With PBE, we obtain for YBiTe3 (yttrium bismuth telluride) (space group R3m, rhombohedral) a net magnetic moment of 0.00 μB per formula unit.
With LDA, we obtain for LaCuCoGe2 (lanthanum copper cobalt germanide) (space group I-4m2, tetragonal) a net magnetic moment of 0.78 μB per formula unit.